r²SCAN with spin–orbit coupling run on C₂H₆Ag₂N₁₂ [C2/c], n-type conduction (remark: The undoped crystal's own electrons and holes change the coefficient by 10 μV/K or more up to 10¹⁹ per cm³ at 600 K and up to 10²⁰ at 900 K, and the second set's often at heavier doping and lower temperature too. Those values, of which some even have their sign reversed, hang on the gap, and on giving electrons and holes the same relaxation time. r2SCAN usually makes a gap too narrow. HSE06 gives these bands a gap of 1.70 eV; The electrons are so heavy that they may hop rather than move in bands, which the calculation assumes) finished: highest power factor over relaxation time (300 K) = 3.2 ×10¹⁰ W/(m K² s), highest power factor over relaxation time (900 K) = 2.1 ×10¹⁰ W/(m K² s)
HSE06+D3 run on BeSiS₃ [Cmc2₁] finished: volume = 17.3 Å³/atom
r2SCAN meta-GGA run on Ti₆Zn₅Ga [Cmmm] finished: electrons per atom (filled shells, Ti 3d) = 3.2, band centre from the Fermi level (filled shells, Ti 3d) = -1.60 eV, electrons per atom (filled shells, Zn 3d) = 9.9, band centre from the Fermi level (filled shells, Zn 3d) = -7.54 eV, electrons per atom (filled shells, Ga 4s) = 1.3, band centre from the Fermi level (filled shells, Ga 4s) = -7.12 eV
r2SCAN meta-GGA run on Ca₂ZrPt₃Ge₄ [P-4m2], neutral Pt-site vacancy (5-fold site), 30-atom simulation cell finished: mean outward shift of the defect site's first shell of neighbours = -0.148 Å, largest shift of a host atom = 0.209 Å